DFT results

Calculations on Zr2Hg (No. 139) with Meep, on r2SCAN yield a dense L/S contrast of the mask of 93.6 % and a mask ΔBF between two pitches of 10.3 nm.